Simulation summary

When RbCuAl(PO4)2 in P2_1/c is calculated with r2SCAN+U, the magnetization M is 0.00 Bohr magnetons per atom.
When iron orthovanadate in I-4 is calculated with r2SCAN+U, the magnetization M is 0.00 Bohr magnetons per atom.
When VCo2Ni in P4/mmm is calculated with DFT-r2SCAN, the magnetization M is 0.22 Bohr magnetons per atom.
When Sc4CuGa in Cm is calculated with DFT-r2SCAN, the magnetization M is 0.33 Bohr magnetons per atom.
When GdRhGa in P-62m is calculated with OFR2, the magnetization M is 2.36 Bohr magnetons per atom.
When MnSn in P2_13 (using the MnGe cell parameters) is calculated with DFT-PBEsol, the magnetization M is 0.76 Bohr magnetons per atom.
We ran DFT-r2SCAN on TiFe2In in Fm-3m (remark: doubtful) and found that its magnetization M is 0.97 Bohr magnetons per atom.
We ran r2SCAN+rVV10 on TiV2S7 in Pmmn (remark: the magnetic order is undecided) and found that its magnetization M is 0.20 Bohr magnetons per atom.
We ran DFT-r2SCAN on CrAsTe in Pca2_1 and found that its magnetization M is 1.00 Bohr magnetons per atom.
When Ti5NiGa4 in P4/mmm is calculated with DFT-r2SCAN, the magnetization M is 0.14 Bohr magnetons per atom.
When Cu2SiTe3 in Cc is calculated with DFT-HSE06, the magnetization M is 0.00 Bohr magnetons per atom.
When ordered GeTe0.75Se0.25 in R3m is calculated with HSEsol, the magnetization M is 0.00 Bohr magnetons per atom.